First-principles data

With GGA-PBE, we obtain for rock-salt SZr a volume of the unit cell (Z = 4) of 142.9 Å³ and a volume per atom of 17.86 Å³.
Calculations on Mg2CdHg4Se7 (space group R3m) with GGA-PBEsol yield a cell volume (hexagonal axes, 42 atoms) of 1175 Å³.
Calculations on BaCdCu2P2 (space group P-3m1) with r2SCAN meta-GGA yield a volume of the conventional unit cell (6 atoms) of 116.5 Å³.
With SevenNet-0 (machine-learned potential), we obtain for Ag2BaSe3SnTe (space group P1, No. 1) a cell volume of 246.2 Å³ and a number of formula units Z of 1.
Calculations on Cl7SbZn (space group C2/m, No. 12) with r²SCAN+rVV10 yield a conventional cell volume (36 atoms) of 859.3 Å³.
With r2SCAN meta-GGA, we obtain for Ba2RhPt3Ga4 (space group P-4m2) a unit cell volume of 206.9 Å³ and a number of atoms in the cell of 10.
With SevenNet-0 (machine-learned potential), we obtain for In2Ga2P2SbAs (space group Pmm2) a volume of the conventional unit cell of 211.0 Å³, a number of formula units Z of 1 and a volume per atom of 26.37 Å³.
With GGA-PBEsol, we obtain for Ir3V (space group Pm-3m, No. 221) a volume of the unit cell (4 atoms) of 54.71 Å³ and a volume per atom of 13.68 Å³.
With r2SCAN meta-GGA, we obtain for CrNi4Ru (space group C2/m, No. 12) a unit-cell volume (12 atoms) of 135.7 Å³ and a volume per atom of 11.31 Å³.
Calculations on FeMgTe2 (space group P-4m2, No. 115) with GGA-PBEsol (remark: not the ground state) yield a volume of the conventional unit cell of 120.5 Å³ and a number of atoms in the cell of 4.
With PET-OMat-S+D3(BJ) (machine-learned potential), we obtain for Rb2Sb2Se3Te (space group P1, No. 1) a unit cell volume of 295.9 Å³ and a number of formula units Z of 1.
With r²SCAN+rVV10, we obtain for IrSiY (space group Pnma, No. 62) a volume of the unit cell (Z = 4) of 213.1 Å³ and a volume per atom of 17.76 Å³.
Calculations on stannite CdCu2S4Sn (space group I-42m, No. 121) with DFT-LDA yield a unit-cell volume of 320.9 Å³ and a number of formula units Z of 2.
Calculations on Ir7Sb (space group Fm-3m, No. 225) with r2SCAN meta-GGA yield a volume of the conventional unit cell (Z = 4) of 474.1 Å³.
Calculations on HfIr5Sn4 (space group P4/mmm, No. 123) with OFR2 yield a unit cell volume (10 atoms) of 170.7 Å³ and a volume per atom of 17.07 Å³.
Calculations on CaCu2Ga2Sc (space group P-3m1, No. 164) with LAK yield a volume of the unit cell (6 atoms) of 115.4 Å³ and a volume per atom of 19.23 Å³.
Calculations on ClLaO3Se (space group P2_1/m, No. 11) with r2SCAN meta-GGA yield a unit cell volume of 283.3 Å³, a number of atoms in the cell of 12 and a volume per atom of 23.61 Å³.
Calculations on AlB3N4 (space group P-43m, No. 215) with PET-OMAD-S+D3(BJ) (machine-learned potential) yield a cell volume V of 55.02 Å³ and a number of atoms in the cell of 8.
With DFT-LDA, we obtain for ordered Mg0.25Cd0.5Zn0.25 (space group Fm-3m, No. 225) a conventional cell volume (16 atoms) of 288.0 Å³.
Calculations on Ta3NbN4 (space group Pmm2) with SevenNet-0 (machine-learned potential) yield a unit cell volume of 87.91 Å³ and a number of formula units Z of 1.
With GGA-PBE, we obtain for Cu3Ni3Sn2 (space group Pm, No. 6) a volume of the conventional unit cell of 109.4 Å³, a number of atoms in the cell of 8 and a volume per atom of 13.68 Å³.
With MACE-MPA-0 (machine-learned potential), we obtain for Ti2PtNiSi4 (space group Pm) a cell volume (8 atoms) of 117.8 Å³.
With GGA-PBEsol, we obtain for ordered YRh2Al0.5Ga1.5 (space group Amm2, No. 38) a cell volume V of 346.5 Å³ and a number of atoms in the cell of 20.
With GGA-PBEsol, we obtain for ZnAl2Te4 (space group P-42m) a unit cell volume (Z = 1) of 207.5 Å³.
Calculations on Li31GdPO8Cl15 (space group P4mm) with r2SCAN meta-GGA yield a cell volume V of 771.1 Å³ and a number of atoms in the cell of 56.
With r2SCAN meta-GGA, we obtain for AsB2Ti5 (space group I4/mcm, No. 140) a unit cell volume (Z = 4) of 429.8 Å³.
Calculations on Mo2Sn3Ge (space group Fmm2) with PET-OMat-S (machine-learned potential) yield a unit cell volume of 481.2 Å³ and a number of atoms in the cell of 24.
With r2SCAN meta-GGA, we obtain for AuGaSr (space group Pnma, No. 62) a volume of the conventional unit cell of 282.6 Å³, a number of atoms in the cell of 12 and a volume per atom of 23.55 Å³.
Calculations on ordered Mg0.5Zn0.5S0.25Se0.75 (space group Pmm2, No. 25) with TPSS yield a unit cell volume (8 atoms) of 192.6 Å³ and a volume per atom of 24.08 Å³.
Calculations on CMo2Si2Y (space group P4/mmm, No. 123) with r2SCAN meta-GGA yield a unit cell volume (Z = 1) of 93.36 Å³.
Calculations on Gd2SnBr2 (space group P-3m1) with r²SCAN+rVV10 yield a unit cell volume (Z = 1) of 158.6 Å³.
Calculations on Sr3OS2 (space group P-3m1) with GGA-PBEsol yield a cell volume (Z = 1) of 138.0 Å³.